First-principles data

cubic ScAl₃ (110) on hexagonal YCuO₂ (11-22), lattice match 2 | r2SCAN+rVV10 with HSE06 band edges (remark: this method failed a lab check: a barrier's change between two metals on one substrate) | barrier height ΦBn: 0.999 eV | barrier height ΦBp: 2.93 eV
Au₂GeSSe₂ in Cmc2₁, No. 36 | HISS | V/N: 29.0 Å³/atom
Ti₄La₃O₁₂ in Im-3, No. 204 | r2SCAN meta-GGA | theoretical density: 5.60 g/cm^3 | energy relative to competing phases: 23 meV per atom | E_coh: 6.96 eV/atom | electronic density of states at the Fermi level N(EF): 0.23 per eV per atom
Pm₂SeO₆ in P2₁/c, No. 14 | a fit to the RPA's screening (on r2SCAN's bands) | inverse screening length μ: 1.41 Å⁻¹
In7Ga24AlO48 in Cm | B3LYP | E_f: -1.89 eV/atom
C₁₂H₁₆O₅ in P-1, No. 2 | r2SCAN+rVV10 shifted to the HSE06 gap | n(589 nm) at 49° from the b axis: 1.55 | 589 nm refractive index along an indicatrix axis inclined at 27° to a: 1.74 | RI at 589 nm (31° from the c axis): 1.77
inverse spinel magnesium orthotitanate in Imma, No. 74 | r2SCAN meta-GGA | mean atoms-in-molecules (AIM) charge on Mg: 1.75 e | mean atoms-in-molecules (AIM) charge on Ti: 2.34 e | mean atoms-in-molecules (AIM) charge on O: -1.46 e
Sc₅C₃As in Pnnm, No. 58, nonmagnetic calculation | r2SCAN meta-GGA | theoretical density: 4.01 g/cm^3 | E_coh: 5.91 eV/atom | electronic density of states at the Fermi level N(EF): 0.558 per eV per atom